Ag1 Cl6 Ir1 Rb2 in Fm-3m, no. 225 by r2SCAN+rVV10 shifted to the HSE06 gap -> RI (long-wavelength limit) 2.01, clamped-ion dielectric permittivity ε(∞) 4.03, index of refraction at 589 nm 2.09, optical absorption edge at 1 μm⁻¹ (direct transitions only) 3.76 eV, calculated absorption onset energy minus bandgap 1.56 eV, optical absorption edge at 10 μm⁻¹ (direct transitions only) 4.12 eV
Np1 S2 in Fm-3m, no. 225 by r2SCAN shifted to the HSE06 gap -> RI (long-wavelength limit) 2.80, clamped-ion dielectric permittivity ε(∞) 7.87, index of refraction at 589 nm 3.12, optical absorption edge at 1 μm⁻¹ (direct transitions only) 2.48 eV, calculated absorption onset energy minus bandgap 0.59 eV, optical absorption edge at 10 μm⁻¹ (direct transitions only) 2.71 eV
Th3PuN6 in P-1 by r2SCAN shifted to the HSE06 gap -> RI (long-wavelength limit) 2.77, clamped-ion dielectric permittivity ε(∞) 7.69, index of refraction at 589 nm 3.01, static electronic birefringence 0.172, birefringence at 589 nm 0.492, optical absorption edge at 1 μm⁻¹ (direct transitions only) 1.99 eV
K2VH2F8 in P21/c by r2SCAN+U shifted to the HSE06 gap -> RI (long-wavelength limit) 1.45, clamped-ion dielectric permittivity ε(∞) 2.10, index of refraction at 589 nm 1.46, static electronic birefringence 0.046, birefringence at 589 nm 0.050, constringence 54
Ag1 Cs1 S2 Zn1 in Cmme, no. 67 by r2SCAN+rVV10 shifted to the HSE06 gap -> RI (long-wavelength limit) 2.21, clamped-ion dielectric permittivity ε(∞) 4.86, index of refraction at 589 nm 2.31, static electronic birefringence 0.110, birefringence at 589 nm 0.154, constringence 16
F7 Na3 Sr2 in I4/mmm, no. 139 by r2SCAN shifted to the HSE06 gap -> RI (long-wavelength limit) 1.34, clamped-ion dielectric permittivity ε(∞) 1.79, index of refraction at 589 nm 1.34, static electronic birefringence 0.003, birefringence at 589 nm 0.003, constringence 72
Cl3 I1 Sn2 in C2/m, no. 12 by r2SCAN+rVV10 shifted to the HSE06 gap -> RI (long-wavelength limit) 2.19, clamped-ion dielectric permittivity ε(∞) 4.77, index of refraction at 589 nm 2.30, static electronic birefringence 0.176, birefringence at 589 nm 0.216, constringence 13
Rb1 Sb1 Se2 in P-1, no. 2 by r2SCAN+rVV10 shifted to the HSE06 gap -> RI (long-wavelength limit) 2.60, clamped-ion dielectric permittivity ε(∞) 6.74, index of refraction at 589 nm 2.98, static electronic birefringence 0.556, birefringence at 589 nm 0.909, optical absorption edge at 1 μm⁻¹ (direct transitions only) 2.35 eV
β-KBiSe$_2$ by r2SCAN shifted to the HSE06 gap with spin–orbit coupling -> RI (long-wavelength limit) 3.14, clamped-ion dielectric permittivity ε(∞) 9.86, index of refraction at 589 nm 3.70, static electronic birefringence 0.419, birefringence at 589 nm 0.655, optical absorption edge at 1 μm⁻¹ (direct transitions only) 1.55 eV
O1 Ra2 Sb2 Sr2 in I4/mmm, no. 139 by r2SCAN+rVV10 shifted to the HSE06 gap -> RI (long-wavelength limit) 2.76, clamped-ion dielectric permittivity ε(∞) 7.62, index of refraction at 589 nm 3.15, static electronic birefringence 0.146, birefringence at 589 nm 0.029, optical absorption edge at 1 μm⁻¹ (direct transitions only) 1.12 eV
Fr3CaMn2F9 in P-3m1 by r2SCAN+U shifted to the HSE06 gap -> RI (long-wavelength limit) 1.60, clamped-ion dielectric permittivity ε(∞) 2.56, index of refraction at 589 nm 1.61, static electronic birefringence 0.000, birefringence at 589 nm 0.000, constringence 76
C1 N2 O2 Sm2 in P-3m1, no. 164 by r2SCAN shifted to the HSE06 gap -> RI (long-wavelength limit) 1.96, clamped-ion dielectric permittivity ε(∞) 3.85, index of refraction at 589 nm 2.00, static electronic birefringence 0.306, birefringence at 589 nm 0.335, constringence 36
Al2 H4 O9 Si2 in Cc, no. 9 by r2SCAN+rVV10 shifted to the HSE06 gap -> RI (long-wavelength limit) 1.55, clamped-ion dielectric permittivity ε(∞) 2.41, index of refraction at 589 nm 1.56, static electronic birefringence 0.021, birefringence at 589 nm 0.022, constringence 90 [lab value: refractive index = 1.56 (nacrite, at 589 nm, single value), size of the birefringence = 0.006 (nacrite)]
Rb4Cd3F10 in I4/mmm by r2SCAN shifted to the HSE06 gap -> RI (long-wavelength limit) 1.48, clamped-ion dielectric permittivity ε(∞) 2.20, index of refraction at 589 nm 1.49, static electronic birefringence 0.002, birefringence at 589 nm 0.002, constringence 78
RbInSnCl6 in P312 by r2SCAN+rVV10 shifted to the HSE06 gap -> RI (long-wavelength limit) 1.79, clamped-ion dielectric permittivity ε(∞) 3.19, index of refraction at 589 nm 1.83, static electronic birefringence 0.044, birefringence at 589 nm 0.048, constringence 23
Er1 I6 In1 Tl2 in R3, no. 146 by r2SCAN+rVV10 shifted to the HSE06 gap -> RI (long-wavelength limit) 2.22, clamped-ion dielectric permittivity ε(∞) 4.91, index of refraction at 589 nm 2.36, static electronic birefringence 0.076, birefringence at 589 nm 0.094, constringence 11
Ag1 Cl6 Ta1 in R-3, no. 148 by r2SCAN+rVV10 shifted to the HSE06 gap -> RI (long-wavelength limit) 2.17, clamped-ion dielectric permittivity ε(∞) 4.70, index of refraction at 589 nm 2.32, static electronic birefringence 0.037, birefringence at 589 nm 0.057, constringence 8.3
Ag5 Cl8 Ga1 in I-4, no. 82 by r2SCAN+rVV10 shifted to the HSE06 gap -> RI (long-wavelength limit) 1.83, clamped-ion dielectric permittivity ε(∞) 3.34, index of refraction at 589 nm 1.87, static electronic birefringence 0.001, birefringence at 589 nm 0.008, constringence 24
NaNdMo2O8 in I-4 by r2SCAN shifted to the HSE06 gap -> RI (long-wavelength limit) 2.06, clamped-ion dielectric permittivity ε(∞) 4.25, index of refraction at 589 nm 2.11, static electronic birefringence 0.058, birefringence at 589 nm 0.063, constringence 28
manganese gallate (MnGa$_2$O$_4$) in I-4, no. 82 by r2SCAN+U shifted to the HSE06 gap -> RI (long-wavelength limit) 1.78, clamped-ion dielectric permittivity ε(∞) 3.16, index of refraction at 589 nm 1.82, static electronic birefringence 0.014, birefringence at 589 nm 0.012, constringence 25
Cl8 Mn2 Pb1 Rb1 in P-3, no. 147 by r2SCAN+U+rVV10 shifted to the HSE06 gap -> RI (long-wavelength limit) 2.50, clamped-ion dielectric permittivity ε(∞) 6.24, index of refraction at 589 nm 1.75, static electronic birefringence 0.405, birefringence at 589 nm 0.281, optical absorption edge at 1 μm⁻¹ (direct transitions only) 0.77 eV
Mn1 O8 S2 Sr1 in R-3, no. 148 by r2SCAN+U shifted to the HSE06 gap -> RI (long-wavelength limit) 1.68, clamped-ion dielectric permittivity ε(∞) 2.81, index of refraction at 589 nm 1.69, static electronic birefringence 0.011, birefringence at 589 nm 0.011, constringence 76
C$_6$H$_{16}$Cl$_4$MnN$_2$ in P2$_1$/m, no. 11 by r2SCAN+rVV10 shifted to the HSE06 gap -> RI (long-wavelength limit) 1.64, clamped-ion dielectric permittivity ε(∞) 2.69, index of refraction at 589 nm 1.66, static electronic birefringence 0.016, birefringence at 589 nm 0.017, constringence 60
F6 Na2 V1 in C2/m, no. 12 by r2SCAN+U shifted to the HSE06 gap -> RI (long-wavelength limit) 1.50, clamped-ion dielectric permittivity ε(∞) 2.26, index of refraction at 589 nm 1.52, static electronic birefringence 0.019, birefringence at 589 nm 0.021, constringence 41
Bi1 O14 Ru4 Y3 in R-3m, no. 166 by r2SCAN shifted to the HSE06 gap -> RI (long-wavelength limit) 2.88, clamped-ion dielectric permittivity ε(∞) 8.29, index of refraction at 589 nm 2.63, static electronic birefringence 0.309, birefringence at 589 nm 0.078, optical absorption edge at 1 μm⁻¹ (direct transitions only) 1.66 eV
SrMnO2Br in Cmcm by r2SCAN+U shifted to the HSE06 gap -> RI (long-wavelength limit) 1.85, clamped-ion dielectric permittivity ε(∞) 3.41, index of refraction at 589 nm 1.88, static electronic birefringence 0.179, birefringence at 589 nm 0.196, constringence 33
Cd2MnNpO6 in R-3 by r2SCAN+U shifted to the HSE06 gap -> RI (long-wavelength limit) 2.47, clamped-ion dielectric permittivity ε(∞) 6.09, index of refraction at 589 nm 3.39, static electronic birefringence 0.058, birefringence at 589 nm 0.731, optical absorption edge at 1 μm⁻¹ (direct transitions only) 2.07 eV
Cd1 Gd1 O1 Sb1 in P4/nmm, no. 129 by r2SCAN shifted to the HSE06 gap -> RI (long-wavelength limit) 3.32, clamped-ion dielectric permittivity ε(∞) 11.0, index of refraction at 589 nm 3.84, static electronic birefringence 0.065, birefringence at 589 nm 0.043, optical absorption edge at 1 μm⁻¹ (direct transitions only) 1.69 eV
Ag2HgSiS4 in Pmn21 by r2SCAN shifted to the HSE06 gap -> RI (long-wavelength limit) 2.50, clamped-ion dielectric permittivity ε(∞) 6.24, index of refraction at 589 nm 2.78, static electronic birefringence 0.074, birefringence at 589 nm 0.204, optical absorption edge at 1 μm⁻¹ (direct transitions only) 2.04 eV
Ca1 Ni2 O4 in Pbcm, no. 57 by r2SCAN+U shifted to the HSE06 gap -> RI (long-wavelength limit) 2.72, clamped-ion dielectric permittivity ε(∞) 7.37, index of refraction at 589 nm 3.31, static electronic birefringence 0.142, birefringence at 589 nm 0.845, optical absorption edge at 1 μm⁻¹ (direct transitions only) 1.77 eV
potassium tetrabromoplatinate(II) (K$_2$PtBr$_4$) in P4/mmm, no. 123 by r2SCAN+rVV10 shifted to the HSE06 gap -> RI (long-wavelength limit) 1.83, clamped-ion dielectric permittivity ε(∞) 3.33, index of refraction at 589 nm 1.87, static electronic birefringence 0.216, birefringence at 589 nm 0.246, constringence 24
Y2O2Se in P63/mmc by r2SCAN shifted to the HSE06 gap -> RI (long-wavelength limit) 2.24, clamped-ion dielectric permittivity ε(∞) 5.00, index of refraction at 589 nm 2.31, static electronic birefringence 0.043, birefringence at 589 nm 0.043, constringence 23